Simulation summary

Zr21.9Mg17.2O60.9 glass by r2SCAN meta-GGA (remark: a learned potential made the glass) => dielectric constant κ (static) 17.884
CaTaAsO6 [P-31c] by r2SCAN meta-GGA => average frequency weighted by the Ca partial VDOS 198 cm⁻¹, average frequency weighted by the Ta partial VDOS 167 cm⁻¹, average frequency weighted by the As partial VDOS 305 cm⁻¹, average frequency weighted by the O partial VDOS 478 cm⁻¹